Computed values

r2SCAN run on CaCu₅Al₇ (Imm2, #44) finished: ΔE_hull = 0.0 meV atom⁻¹, E_coh = 3.90 eV atom⁻¹, DOS at E_F = 0.24 per eV per atom, band value of the electronic specific heat coefficient = 7.3 mJ/(mol K²), ρ_calc = 4.74 g/cm^3
r2SCAN run on CaAg₆F₁₂ (P1, #1) finished: C_V,m at 50 K = 154 J/(mol K), C_V,m at 100 K = 276 J/(mol K), C_V,m at 200 K = 390 J/(mol K), C_V,m at 298 K = 431 J/(mol K), C_V,m at 600 K = 462 J/(mol K), C_V,m at 1000 K = 469 J/(mol K)
r2SCAN run on YPt₂In (P6₃/mmc, #194) finished: ΔE_hull = 0.0 meV atom⁻¹, E_coh = 5.54 eV atom⁻¹, DOS at E_F = 0.56 per eV per atom, band value of the electronic specific heat coefficient = 5.28 mJ/(mol K²), ρ_calc = 12.22 g/cm^3, spin-orbit-corrected formation energy per atom = -1.039 eV atom⁻¹
r2SCAN+rVV10 run on Na3TlCe2Se6 (C2/m) finished: ΔE_hull = 37 meV atom⁻¹, E_coh = 4.06 eV atom⁻¹, DOS at E_F = 1.00 per eV per atom, band value of the electronic specific heat coefficient = 28.3 mJ/(mol K²), ρ_calc = 5.36 g/cm^3, spin-orbit-corrected formation energy per atom = -1.501 eV atom⁻¹
r2SCAN+rVV10 run on Ba₂SrBi₂ (Cmc2₁, #36) finished: C_V,m at 50 K = 86.0 J/(mol K), C_V,m at 100 K = 112.0 J/(mol K), C_V,m at 200 K = 121.5 J/(mol K), C_V,m at 298 K = 123.0 J/(mol K), C_V,m at 600 K = 124.5 J/(mol K), C_V,m at 1000 K = 124.5 J/(mol K)
r2SCAN, quasi-harmonic to first order, at constant pressure, with the electrons' part, if any run on CmO2 (Fm-3m) finished: r2SCAN-calculated heat capacity Cp at room temperature = 2.69 k_B per atom
PBEsol+DMFT run on TaMn₂Cr₃ (Amm2, #38) finished: Sommerfeld parameter γ = 17.472 mJ/(mol K²)
r2SCAN run on HfNbCS (P6̄m2, #187) finished: ΔE_hull = 6 meV atom⁻¹, E_coh = 7.06 eV atom⁻¹, DOS at E_F = 0.33 per eV per atom, band value of the electronic specific heat coefficient = 3.08 mJ/(mol K²), ρ_calc = 9.18 g/cm^3, spin-orbit-corrected formation energy per atom = -1.216 eV atom⁻¹
r2SCAN run on ZrAu₄Ga₂ (R3̄m, #166) finished: ΔE_hull = 81 meV atom⁻¹, E_coh = 3.91 eV atom⁻¹, DOS at E_F = 0.49 per eV per atom, band value of the electronic specific heat coefficient = 8.12 mJ/(mol K²), ρ_calc = 13.09 g/cm^3, spin-orbit-corrected formation energy per atom = -0.347 eV atom⁻¹
r2SCAN run on B31 RhSi finished: specific heat capacity at room temperature = 0.343 J/(g K), C_el = 0.4 J/(mol K)
PBEsol+DMFT run on HfTi₃C₃Si (R3m, #160), -0.5% [0001] uniaxial strain finished: Sommerfeld parameter γ = 5.936 mJ/(mol K²)
r2SCAN run on SrCaZn2 (Pmc21) finished: ΔE_hull = 20 meV atom⁻¹, E_coh = 1.92 eV atom⁻¹, DOS at E_F = 0.71 per eV per atom, band value of the electronic specific heat coefficient = 6.68 mJ/(mol K²), ρ_calc = 3.70 g/cm^3
r2SCAN run on NdOs₂B₂ (Fddd, #70) (remark: 4f levels left out) finished: ΔE_hull = 0.0 meV atom⁻¹, DOS at E_F = 0.34 per eV per atom, band value of the electronic specific heat coefficient = 4.05 mJ/(mol K²), ρ_calc = 12.03 g/cm^3, spin-orbit-corrected formation energy per atom = -0.506 eV atom⁻¹
r2SCAN run on ZrFeP (Pnma) finished: average atomic volume at room temperature = 14.70 A^3/atom, density at room temperature = 6.71 g/cm^3, B_static = 156 GPa, K(T = 0 K) = 153 GPa, K(T = 300 K) = 150 GPa, C_p(300 K) = 69.0 J/(mol K)
PET-MAD, harmonic, at constant volume, on a structure that the potential relaxed and DFT didn't run on La₃ScGe₃ (P2₁/c, #14) finished: harmonic heat capacity at 298 K by a learned potential = 169.4 J/(mol K)
PBEsol+DMFT run on V₄ZrS₁₀ (P3̄m1, #164), -3% biaxial strain parallel to (0001), zero out-of-plane strain finished: Sommerfeld parameter γ = 43.27 mJ/(mol K²)
PBEsol run on InB₄N₅ (Imm2, #44) finished: lowest Γ-point phonon frequency excluding acoustic modes (imaginary reported as negative) = 158.6 cm-1, ⟨ε_∞⟩ = 5.674, direction-averaged CLTE at room temperature = 2.940 ppm/°C, Grüneisen parameter at room temperature = 1.008, constant-pressure heat capacity (Cp) at room temperature = 117.0 J/(mol K), entropy at 298.15 K = 75.25 J/(mol K)
PBEsol+DMFT run on Hf₂NbAlC₄ (Pmmm, #47) finished: Sommerfeld parameter γ = 2.568 mJ/(mol K²)
r2SCAN run on Ba₂CaCu₂ZnO₆ (P4/mmm, #123) finished: C_V,m at 50 K = 60 J/(mol K), C_V,m at 100 K = 139 J/(mol K), C_V,m at 200 K = 220 J/(mol K), C_V,m at 298 K = 254 J/(mol K), C_V,m at 600 K = 286 J/(mol K), C_V,m at 1000 K = 294 J/(mol K)
r2SCAN run on Co₂NiAlC (P4/mmm, #123) finished: ΔE_hull = 158 meV atom⁻¹, E_coh = 5.17 eV atom⁻¹, DOS at E_F = 0.53 per eV per atom, band value of the electronic specific heat coefficient = 6.30 mJ/(mol K²), ρ_calc = 6.94 g/cm^3
PBEsol+DMFT run on Co₂NiCu₃Sn₂ (Pm, #6), -1% [001] uniaxial strain finished: Sommerfeld parameter γ = 28.400 mJ/(mol K²)
a learned potential, harmonic, on a structure that the potential relaxed and DFT didn't run on WNiCu₂ (Pmm2, #25) finished: upper-to-lower edge frequency ratio of the lowest phonon band gap (machine-learning potential, 1 if no gap) = 1, MLIP zero-point energy E_ZPE = 31.8 meV atom⁻¹, vibrational entropy at 298 K from a machine-learning potential = 127.6 J/(mol K)
r2SCAN run on SrPt₃As (I4mm, #107) finished: ΔE_hull = 55 meV atom⁻¹, E_coh = 5.10 eV atom⁻¹, DOS at E_F = 0.69 per eV per atom, band value of the electronic specific heat coefficient = 8.15 mJ/(mol K²), ρ_calc = 12.9 g/cm^3, spin-orbit-corrected formation energy per atom = -0.723 eV atom⁻¹
r2SCAN run on EuB₄O₇ (Pmn2₁, #31) finished: C_V,m at 50 K = 17 J/(mol K), C_V,m at 100 K = 44 J/(mol K), C_V,m at 200 K = 102 J/(mol K), C_V,m at 298 K = 154 J/(mol K), C_V,m at 600 K = 240 J/(mol K), C_V,m at 1000 K = 275 J/(mol K)
r2SCAN+U+rVV10 run on Cs2Mn2Cl7 (Cmmm) finished: ΔE_hull = 103 meV atom⁻¹, DOS at E_F = 0.07 per eV per atom, band value of the electronic specific heat coefficient = 1.9 mJ/(mol K²), ρ_calc = 3.13 g/cm^3
r2SCAN run on Mn3Rh4Si (I4/mmm) finished: ΔE_hull = 0.0 meV atom⁻¹, E_coh = 5.14 eV atom⁻¹, DOS at E_F = 0.54 per eV per atom, band value of the electronic specific heat coefficient = 10.08 mJ/(mol K²), ρ_calc = 9.28 g/cm^3
r2SCAN run on MgAlO(PO₄) (P2₁/c, #14) finished: vibrational entropy at 50 K = 4.8 J/(mol K), vibrational entropy at 100 K = 23.2 J/(mol K), vibrational entropy at 200 K = 69.6 J/(mol K), vibrational entropy at 298 K = 113.6 J/(mol K), vibrational entropy at 600 K = 219.2 J/(mol K), vibrational entropy at 1000 K = 311.2 J/(mol K)
PBEsol+DMFT run on CoPtSe₄ (P2/m, #10), -1.5% [010] uniaxial strain finished: Sommerfeld parameter γ = 4.446 mJ/(mol K²)
r2SCAN run on ScAg₂Zn₁₀ (Fmmm, #69) finished: ΔE_hull = 61 meV atom⁻¹, E_coh = 1.99 eV atom⁻¹, DOS at E_F = 0.39 per eV per atom, band value of the electronic specific heat coefficient = 11.8 mJ/(mol K²), ρ_calc = 7.51 g/cm^3
r2SCAN run on Ni₆AlAs (P4/mmm, #123) finished: ΔE_hull = 28 meV atom⁻¹, E_coh = 4.59 eV atom⁻¹, DOS at E_F = 0.58 per eV per atom, band value of the electronic specific heat coefficient = 10.88 mJ/(mol K²), ρ_calc = 8.55 g/cm^3
PBEsol+DMFT run on Zn₂CoSn (P6₃/mmc, #194) finished: Sommerfeld parameter γ = 4.016 mJ/(mol K²)
r2SCAN run on Mg₂TaCo₅B₂ (P4/mbm, #127) finished: ΔE_hull = 109 meV atom⁻¹, E_coh = 4.88 eV atom⁻¹, DOS at E_F = 0.29 per eV per atom, band value of the electronic specific heat coefficient = 6.8 mJ/(mol K²), ρ_calc = 8.14 g/cm^3, spin-orbit-corrected formation energy per atom = -0.146 eV atom⁻¹